Calculated properties

Crystal & Space group & System & Method & Remark & Highest thermodynamically stable charge state [e] \\
\hline
2H-WS$_{2}$ & P6$_{3}$/mmc, no. 194 & v$_{W}$ center & HSE06 hybrid DFT & shallow levels aren't counted & 0 \\